DFT results

| Compound | Symmetry | Theory | Result |
|---|---|---|---|
| AuAg2In2 | Aea2 | PBEsol | unit cell volume 411.9 Å³; number of atoms in the cell 20 |
| Ni2AuGa | P4/mmm | r2SCAN | cell volume V 51.68 Å³; number of formula units Z 1 |
| ZnBe3Te4 | I-42m | r2SCAN | volume of the conventional unit cell (Z = 2) 384.3 Å³ |
| HfNbN2 | P4/mmm | PBEsol | cell volume V 43.73 Å³; number of atoms in the cell 4 |
| As3GaN4 | P3m1 | PBEsol | unit cell volume (8 atoms) 129.1 Å³ |
| TiMoS4 | P-6m2 | LDA | volume of the conventional unit cell (Z = 1) 103.5 Å³ |
| In2GaAlP4 | I-4 | revTPSS | cell volume 367.4 Å³; number of atoms in the cell 16 |
| InHf4S8 | R-3m | r²SCAN+rVV10 | cell volume (hexagonal axes, Z = 3) 989.0 Å³ |
| TaCoSi | Pnma | r2SCAN | cell volume (12 atoms) 156.4 Å³ |
| K15CuSi16O16N16 | P1 | r2SCAN | conventional cell volume 853.8 Å³; number of atoms in the cell 64 |
| Ru2Ni4Al3Ge3 | I4/mmm | r2SCAN | cell volume V 298.1 Å³; number of atoms in the cell 24 |
| ordered Cd0.5Zn0.5S | Pmn2_1 | r2SCAN | unit cell volume 178.3 Å³; number of atoms in the cell 8; volume per atom 22.29 Å³ |
| CdLa2VO6 | R-3 | HSE06 | unit cell volume (hexagonal axes, 30 atoms) 392.7 Å³ |
| Ta4N4Se3S | I4mm | PBEsol | unit cell volume 321.2 Å³; number of atoms in the cell 24 |
| K2Cd2SSe2 | C2/m | PET-OMAD-S (machine-learned potential) | cell volume V (Z = 2) 407.1 Å³ |
| Cs2NaGdF6 | Fm-3m | PBE | unit cell volume (Z = 4) 796.0 Å³; volume per atom 19.90 Å³ |